formula & symmetry & functional & electron band mass [m_0] \\
\hline
orthorhombic Ge1 Na2 O3 & Cmc2$_1$, #36 & DFT-PBEsol & 0.42 \\
trigonal FrFeMo$_2$O$_8$ (francium iron molybdenum oxide) & P$\bar{3}$, #147 & r²SCAN+U & 4.10 \\